cesium metaborate in R3̄c, rhombohedral by r²SCAN → Cs-site Vzz -5.16 ×10²¹ V/m², ηQ(Cs) 0.56, absolute value of the nuclear quadrupole coupling constant of cesium 0.428 MHz, highest nuclear quadrupole resonance frequency of cesium 0.089 MHz, B-site Vzz 2.44 ×10²¹ V/m², ηQ(B) 0.76
RaNH in I4mm by r2SCAN shifted to the HSE06 gap → real part of the refractive index at 589 nm with the electric field perpendicular to c 2.30, refractive index n in the crystallographic c direction at λ = 589 nm 2.13